formula, symmetry, case, theory, remark, result
Fe2As, P4/nmm, -, r2SCAN, -, orbital-resolved DOS at EF for Fe 3d (eV⁻¹ per Fe atom) 0.47; orbital-resolved DOS at EF for As 4s (eV⁻¹ per As atom) 0.022; orbital-resolved DOS at EF for As 4p (eV⁻¹ per As atom) 0.28
Ba3P14, #14, -, r2SCAN+rVV10, -, net spin moment 0.0 μ_B/atom
CoNiZn6, I4/mmm, -, r2SCAN, -, cell volume per atom 13 Å³/atom
copper vanadium selenide, #215, "F substitutional on Se (F(Se)), in the growth environment that most promotes this defect", r2SCAN with HSE06 band edges, -, midgap formation energy 1.87 eV
Au2BiSr2, #65, -, r2SCAN+rVV10, -, 44 component of the elastic stiffness tensor in Voigt notation 16.7 GPa; 55 component of the elastic stiffness tensor in Voigt notation 25.0 GPa; 66 component of the elastic stiffness tensor in Voigt notation 23.8 GPa
CCuMnY2, #123, -, r2SCAN with spin–orbit coupling, -, magnetocrystalline anisotropy energy per unit volume -0.15 MJ/m³; magnetocrystalline anisotropy (MCA) -0.090 meV per magnetic atom
Br2Cl4PtTl2, #139, "(1 0 1) surface, 22.8-Å-thick slab", HISS, -, computed minimum vertical band gap 3.249 eV
NbSn2Ti, #6, -, r2SCAN, -, ΔEf -0.3 eV/atom
Ag2AlGaO4, #166, -, GAM, -, elastic stiffness constant C33 357.7 GPa; elastic stiffness constant C44 16.76 GPa; Voigt-Reuss-Hill Poisson ratio ν_VRH 0.332
D03 Mg3Pr, -, -, r2SCAN, "metallic, and in good metals electrons carry most of the heat", electronic thermal conductivity from the Wiedemann–Franz law at room temperature 36 W m⁻¹ K⁻¹; bulk-to-shear modulus ratio 1.35; longitudinal wave velocity 4.80 km/s; transverse elastic wave velocity vt 2.93 km/s; average elastic wave velocity vm 3.24 km/s; Debye characteristic temperature 327 K; minimal lattice thermal conductivity (k_min) 0.68 W m⁻¹ K⁻¹
CuRu2Sc3, #123, "(1 1 0) surface, 6.8-Å-thick slab", r2SCAN+rVV10, doubtful, density of electronic states g(E) within roughly 0.2 eV on either side of the Fermi level 0.836 states/eV per atom
Ba3SrTe4, Cmmm, -, r2SCAN with spin–orbit coupling, -, spin splitting ΔEVB 0.00 meV; linear-in-k valence-band spin-splitting parameter 0.00 eV Å; energy separation of the spin-split conduction bands 0.00 meV; conduction-band spin-splitting constant α 0.00 eV Å